Computed values

Formula; Space group; Case; Theory; Remark; Result
Hf2SnSSe5; Cm, #8; +3% [010] uniaxial strain, lateral dimensions fixed; r2SCAN+D3(BJ); -; "ΔE vs. the undeformed cell 7.876 meV/atom; stress along the uniaxial loading direction (positive for tension) 3.206 GPa"
Ga5PAs3Sb; R3m, #160; +2.25% [11-20] uniaxial strain, lateral dimensions fixed; PET-OMat-S (machine-learned potential); -; "ΔE vs. the undeformed cell 4.053 meV/atom; stress along the uniaxial loading direction (positive for tension) 2.299 GPa"
ScAl2Ga2N5; I-4m2, #119; under biaxial strain of +1% in the (001) plane; GGA-PBEsol; -; "ΔE vs. the undeformed cell 1.562 meV/atom; direction-averaged in-plane stress σip (positive for tension) 2.210 GPa"
SrO2; Cmcm, #63; +1.5% axial strain in the [001] direction; r2SCAN+D3(BJ); -; "ΔE vs. the undeformed cell 1.861 meV/atom; stress along the uniaxial loading direction (positive for tension) 2.277 GPa"
Ba4SiGeS4Se4; Pm; +0.75% uniaxial strain along [010]; MACE-MPA-0 (machine-learned potential); -; "ΔE vs. the undeformed cell 0.229 meV/atom; stress along the uniaxial loading direction (positive for tension) 0.319 GPa"
AgAuAl2O4; P-6m2, #187; +1% axial strain in the [0001] direction; r2SCAN+D3(BJ); -; "ΔE vs. the undeformed cell 1.493 meV/atom; stress along the uniaxial loading direction (positive for tension) 4.795 GPa"
lithium niobate-type ZnGeO3; -; applied [1-100]–[11-20] shear of +5.4%; GGA-PBEsol; -; "ΔE vs. the undeformed cell 9.800 meV/atom; shear stress τ 6.059 GPa"
Sc2AlN3; Immm, #71; -1% axial strain in the [001] direction; GGA-PBEsol; -; "ΔE vs. the undeformed cell 1.456 meV/atom; stress along the uniaxial loading direction (positive for tension) -4.359 GPa"
Co3CuNi4; Cm, #8; under biaxial strain of +3% in the (001) plane; EAM (force field); -; "ΔE vs. the undeformed cell 18.32 meV/atom; direction-averaged in-plane stress σip (positive for tension) 8.139 GPa"
coesite (SiO2); -; under biaxial strain of -0.8% in the (010) plane; GGA-PBEsol; -; "ΔE vs. the undeformed cell 1.263 meV/atom; direction-averaged in-plane stress σip (positive for tension) -1.796 GPa"
CaWMnP2; I-4m2; -1% uniaxial strain along [100]; r²SCAN; doubtful; "ΔE vs. the undeformed cell 0.349 meV/atom; stress along the uniaxial loading direction (positive for tension) -0.550 GPa"
orthorhombic perovskite LaScO3; -; -1.2% axial strain in the [010] direction; r²SCAN; -; "ΔE vs. the undeformed cell 1.284 meV/atom; stress along the uniaxial loading direction (positive for tension) -2.608 GPa"